pyrochlore calcium pyrotantalate by SevenNet-l3i5 (machine-learned potential) => unit cell volume (Z = 8) 1170 Å³